Computed values

compound & space group & functional & result \\
\hline
Ni$_{7}$B & C2/m & r2SCAN & crystallographic density D$_{x}$ 8.88 g cm⁻³; E$_{hull}$ (compound itself excluded from the hull) 35 meV per atom; cohesive energy per atom 4.93 eV/atom; DOS at E$_{F}$ 0.92 per eV per atom \\
RaBa2SrCe4As8 & C2/m & r2SCAN & crystallographic density D$_{x}$ 5.86 g cm⁻³; E$_{hull}$ (compound itself excluded from the hull) 47 meV per atom; cohesive energy per atom 4.35 eV/atom \\
AlSn$_{3}$Sb$_{3}$ & Pnma & r2SCAN+rVV10 & crystallographic density D$_{x}$ 6.23 g cm⁻³; E$_{hull}$ (compound itself excluded from the hull) 152 meV per atom; cohesive energy per atom 3.14 eV/atom; DOS at E$_{F}$ 0.14 per eV per atom \\
CaB$_{2}$C$_{4}$ & Amm2 & r2SCAN & crystallographic density D$_{x}$ 2.30 g cm⁻³; E$_{hull}$ (compound itself excluded from the hull) -13 meV per atom; cohesive energy per atom 6.74 eV/atom \\